Computed values

K₂MnAs₂O₇ (P-42₁m, #113) was studied in PBE+U, where its volume of the conventional unit cell equals 427.2 Å³ and its number of formula units Z equals 2.
Within HSE06, Cs₂Cu₂Cd₂Se₃S (Cm, #8) is found to have a volume of the unit cell of 604.8 Å³, a number of formula units Z of 2 and a volume per atom of 30.24 Å³.
Within PBEsol, ordered CuI₀.₇₅Cl₀.₂₅ (P-43m, #215) is found to have a volume of the unit cell of 194.2 Å³ and a number of atoms in the cell of 8.
Li₃BiO₄ (I-43m, #217) was studied in r2SCAN, where its unit cell volume (64 atoms) equals 653.9 Å³.
Mo₃Ti₂S₅Se₅ (Cm, #8) was studied in r2SCAN+rVV10, where its cell volume V (30 atoms) equals 608.3 Å³.
CsYS2 (P63/mmc) was studied in PBEsol, where its unit-cell volume (Z = 2) equals 223.0 Å³.
Within r2SCAN, Zr₄GeSi (P4/mcc, #124) is found to have a volume of the conventional unit cell of 236.6 Å³, a number of formula units Z of 2 and a volume per atom of 19.72 Å³.
Within HSE06, niobium gallium carbide MAX phase is found to have a unit cell volume (Z = 2) of 114.3 Å³ and a volume per atom of 14.29 Å³.
Mg₃CdSn₂O₈ (Pm, #6) was studied in HSE06, where its unit cell volume equals 161.7 Å³ and its number of formula units Z equals 1.
Within r2SCAN, Rb₂MgB₂O₅ (C2, #5) is found to have a conventional cell volume (Z = 2) of 343.8 Å³ and a volume per atom of 17.19 Å³.
CsTlHgCl₆ (P312, #149) was studied in r2SCAN+rVV10, where its unit-cell volume equals 308.5 Å³ and its number of atoms in the cell equals 9.
Within rev-vdW-DF2, GeBi₂Sb₂Te₇ (P3m1, #156) is found to have a conventional cell volume (Z = 1) of 390.0 Å³.